1. Cu2 Ni3 (R-3m, #166): DFT (r2SCAN) unit cell volume (hexagonal axes) 162.8 Å³, number of formula units Z 3
2. Al2 Ga1 In1 Sb4 (Pmm2, #25): DFT-PBEsol unit cell volume 242.0 Å³, number of formula units Z 1
3. HfNiCuIn (F-43m): HISS+SOC unit cell volume (Z = 4) 247.9 Å³
4. Au2 Ge2 La1 (I4/mmm, #139): DFT (r2SCAN) unit cell volume (10 atoms) 209.6 Å³, volume per atom 20.96 Å³
5. Hf1 Mo1 O6 Zr1 (Cm, #8): PET-OMat-S (machine-learned potential) unit cell volume 207.3 Å³, number of formula units Z 2
6. Au4 La1 Sn4 Sr1 (P4mm, #99): DFT (r2SCAN) unit cell volume (10 atoms) 248.6 Å³, volume per atom 24.86 Å³
7. Ag6 As1 P1 (P4/mmm, #123): DFT-PBEsol unit cell volume 132.5 Å³, number of formula units Z 1
8. Y4O5 (C2/m): r²SCAN+rVV10 unit cell volume (Z = 14) 1914 Å³
9. Np1 Rb3 Sn2 Te6 (C2/m, #12): r²SCAN+rVV10 unit cell volume (Z = 2) 901.4 Å³
10. C3 Si2 Sn3 (P3m1, #156): PET-OMat-S (machine-learned potential) unit cell volume (8 atoms) 141.4 Å³, volume per atom 17.67 Å³
11. Si4 Ti3 Zr1 (Pmmm, #47): PET-OMAD-S (machine-learned potential) unit cell volume 119.8 Å³, number of formula units Z 1
12. Al3 Ga2 O8 (C2/m, #12): DFT (r2SCAN) unit cell volume (26 atoms) 253.0 Å³
13. CdMg7O8 (P3m1): BEEF-vdW unit cell volume 205.3 Å³, number of formula units Z 1
14. Ag1 Au4 Ga1 (Cmmm, #65): HSE12 (remark: doubtful: it relaxed to a cell whose proportions differ from the given one's by over 8%) unit cell volume 207.1 Å³, number of formula units Z 2
15. Al2 Co1 Rh1 (P4/mmm, #123): PET-OMat-S (machine-learned potential) unit cell volume (4 atoms) 50.61 Å³, volume per atom 12.65 Å³
16. Nb1 Rh9 Ta2 (P-3m1, #164): DFT (r2SCAN) unit cell volume (Z = 1) 173.1 Å³